DFT results

Within DFT-r2SCAN, tetragonal MgRhAl<sub>5</sub> (space group P4/mmm, #123) is found to have an E above hull of 45 meV per atom, an energy of cohesion of 3.95 eV per atom, an electronic density of states at the Fermi level N(E<sub>F</sub>) of 0.31 per eV per atom, an unrenormalized Sommerfeld coefficient γ<sub>0</sub> of 5.04 mJ/(mol K²) and a mass density of 3.70 g/cm^3.
Pd6Cu5In (space group Cmmm) was studied in DFT-r2SCAN, where its E above hull equals 0.0 meV per atom, its energy of cohesion equals 4.12 eV per atom, its electronic density of states at the Fermi level N(E<sub>F</sub>) equals 0.21 per eV per atom, its unrenormalized Sommerfeld coefficient γ<sub>0</sub> equals 6.0 mJ/(mol K²) and its mass density equals 10.69 g/cm^3.
Zr3Cu2 (space group I4/mmm) was studied in DFT-r2SCAN, where its E above hull equals 64 meV per atom, its energy of cohesion equals 5.05 eV per atom, its electronic density of states at the Fermi level N(E<sub>F</sub>) equals 0.72 per eV per atom, its unrenormalized Sommerfeld coefficient γ<sub>0</sub> equals 8.45 mJ/(mol K²) and its mass density equals 7.21 g/cm^3.
tetragonal Nb<sub>2</sub>Co<sub>2</sub>Pd (space group P4/mbm, #127) was studied in DFT-r2SCAN, where its E above hull equals 51 meV per atom, its energy of cohesion equals 5.44 eV per atom, its electronic density of states at the Fermi level N(E<sub>F</sub>) equals 0.56 per eV per atom, its unrenormalized Sommerfeld coefficient γ<sub>0</sub> equals 6.55 mJ/(mol K²) and its mass density equals 9.56 g/cm^3.
Within DFT-r2SCAN, tetragonal NiZnSi (space group P4/nmm, #129) is found to have an E above hull of 114 meV per atom, an energy of cohesion of 3.83 eV per atom, an electronic density of states at the Fermi level N(E<sub>F</sub>) of 0.47 per eV per atom, an unrenormalized Sommerfeld coefficient γ<sub>0</sub> of 3.30 mJ/(mol K²) and a mass density of 6.39 g/cm^3.
Within DFT-r2SCAN, Ca3Al2Ge2 (space group Immm) is found to have an E above hull of 0.0 meV per atom, an energy of cohesion of 3.64 eV per atom, an electronic density of states at the Fermi level N(E<sub>F</sub>) of 0.25 per eV per atom, an unrenormalized Sommerfeld coefficient γ<sub>0</sub> of 4.06 mJ/(mol K²) and a mass density of 3.05 g/cm^3.
tetragonal TiNb<sub>2</sub>Ir (space group P4<sub>2</sub>/mmc, #131) was studied in DFT-r2SCAN, where its E above hull equals 0.0 meV per atom, its energy of cohesion equals 6.72 eV per atom, its electronic density of states at the Fermi level N(E<sub>F</sub>) equals 0.55 per eV per atom, its unrenormalized Sommerfeld coefficient γ<sub>0</sub> equals 5.16 mJ/(mol K²), its mass density equals 10.64 g/cm^3 and its formation energy per atom including spin-orbit coupling equals -0.565 eV per atom.
YNi3Ga2 (space group P-62m) was studied in DFT-r2SCAN, where its E above hull equals 0.0 meV per atom, its energy of cohesion equals 4.53 eV per atom, its electronic density of states at the Fermi level N(E<sub>F</sub>) equals 0.59 per eV per atom, its unrenormalized Sommerfeld coefficient γ<sub>0</sub> equals 8.28 mJ/(mol K²) and its mass density equals 7.58 g/cm^3.
Within r²SCAN+rVV10, CoIrTe4 (space group P2/m) is found to have an E above hull of 41 meV per atom, an energy of cohesion of 3.99 eV per atom, an electronic density of states at the Fermi level N(E<sub>F</sub>) of 0.51 per eV per atom, an unrenormalized Sommerfeld coefficient γ<sub>0</sub> of 7.26 mJ/(mol K²), a mass density of 8.97 g/cm^3 and a formation energy per atom including spin-orbit coupling of -0.225 eV per atom.
orthorhombic Sr<sub>2</sub>CaPd (space group Cmcm, #63) was studied in DFT-r2SCAN, where its E above hull equals 29 meV per atom, its energy of cohesion equals 2.80 eV per atom, its electronic density of states at the Fermi level N(E<sub>F</sub>) equals 0.51 per eV per atom, its unrenormalized Sommerfeld coefficient γ<sub>0</sub> equals 4.76 mJ/(mol K²) and its mass density equals 3.61 g/cm^3.
Within r²SCAN+rVV10, trigonal LiTlInCl<sub>6</sub> (space group P312, #149) is found to have an E above hull of 68 meV per atom, an energy of cohesion of 3.02 eV per atom, an electronic density of states at the Fermi level N(E<sub>F</sub>) of 0.06 per eV per atom, an unrenormalized Sommerfeld coefficient γ<sub>0</sub> of 1.35 mJ/(mol K²), a mass density of 4.04 g/cm^3 and a formation energy per atom including spin-orbit coupling of -1.389 eV per atom.
Within r²SCAN+U, trigonal NiIrAsO<sub>6</sub> (space group P-31c, #163) is found to have an E above hull of 77 meV per atom, an electronic density of states at the Fermi level N(E<sub>F</sub>) of 0.14 per eV per atom, an unrenormalized Sommerfeld coefficient γ<sub>0</sub> of 2.97 mJ/(mol K²), a mass density of 7.59 g/cm^3 and a formation energy per atom including spin-orbit coupling of -1.168 eV per atom.
monoclinic RbCuTiTe<sub>2</sub>Se (space group P2<sub>1</sub>/m, #11) was studied in r²SCAN+rVV10, where its E above hull equals 9 meV per atom, its energy of cohesion equals 3.87 eV per atom, its electronic density of states at the Fermi level N(E<sub>F</sub>) equals 0.14 per eV per atom, its unrenormalized Sommerfeld coefficient γ<sub>0</sub> equals 2.04 mJ/(mol K²), its mass density equals 5.44 g/cm^3 and its formation energy per atom including spin-orbit coupling equals -0.939 eV per atom.
Within DFT-r2SCAN, tetragonal CaPdPtSi<sub>2</sub> (space group I-4m2, #119) is found to have an E above hull of 19 meV per atom, an energy of cohesion of 5.15 eV per atom, an electronic density of states at the Fermi level N(E<sub>F</sub>) of 0.49 per eV per atom, an unrenormalized Sommerfeld coefficient γ<sub>0</sub> of 5.80 mJ/(mol K²), a mass density of 7.61 g/cm^3 and a formation energy per atom including spin-orbit coupling of -0.897 eV per atom.
Within DFT-r2SCAN, monoclinic CaAu<sub>2</sub>Al<sub>3</sub> (space group C2/m, #12) is found to have an E above hull of 23 meV per atom, an energy of cohesion of 3.90 eV per atom, an electronic density of states at the Fermi level N(E<sub>F</sub>) of 0.35 per eV per atom, an unrenormalized Sommerfeld coefficient γ<sub>0</sub> of 4.98 mJ/(mol K²), a mass density of 7.35 g/cm^3 and a formation energy per atom including spin-orbit coupling of -0.644 eV per atom.
tetragonal Y<sub>5</sub>AuGa<sub>2</sub> (space group I4/mcm, #140) was studied in DFT-r2SCAN, where its E above hull equals 36 meV per atom, its energy of cohesion equals 4.35 eV per atom, its electronic density of states at the Fermi level N(E<sub>F</sub>) equals 0.68 per eV per atom, its unrenormalized Sommerfeld coefficient γ<sub>0</sub> equals 12.80 mJ/(mol K²), its mass density equals 6.29 g/cm^3 and its formation energy per atom including spin-orbit coupling equals -0.651 eV per atom.